Computed values

| Formula | Symmetry | Functional | Result |
|---|---|---|---|
| sodium protactinium tantalum nitride (Na3Pa2TaN6) | C2/m | DFT-r2SCAN | average Bader volume of Na 8.8 Å3; average Bader volume of Pa 16.8 Å3; average Bader volume of Ta 10.7 Å3; average Bader volume of N 16.8 Å3 |
| scandium magnesium nitride (Sc2MgN) | Cmcm | DFT-r2SCAN | average Bader volume of Sc 13.3 Å3; average Bader volume of Mg 26.6 Å3; average Bader volume of N 15.2 Å3 |
| Cu2GeTe2Se | Cmc2_1 | r2SCAN+rVV10 | average Bader volume of Cu 16.2 Å3; average Bader volume of Ge 19.5 Å3; average Bader volume of Te 34.0 Å3; average Bader volume of Se 27.8 Å3 |
| barium cobalt nitride (BaCoN3) | Cmcm | DFT-r2SCAN | average Bader volume of Ba 24.2 Å3; average Bader volume of Co 10.6 Å3; average Bader volume of N 13.3 Å3 |
| EuICl | Pnma | r2SCAN+rVV10 | average Bader volume of Eu 20.6 Å3; average Bader volume of I 41.1 Å3; average Bader volume of Cl 26.8 Å3 |
| PtGa5 intermetallic | P2_1/m | DFT-r2SCAN | average Bader volume of Pt 22.3 Å3; average Bader volume of Ga 16.5 Å3 |
| VPd2Pt6 intermetallic | C2/m | DFT-r2SCAN | average Bader volume of V 9.5 Å3; average Bader volume of Pd 14.5 Å3; average Bader volume of Pt 16.0 Å3 |
| MoCo2Ru intermetallic | Pmm2 | DFT-r2SCAN | average Bader volume of Mo 13.4 Å3; average Bader volume of Co 11.1 Å3; average Bader volume of Ru 14.6 Å3 |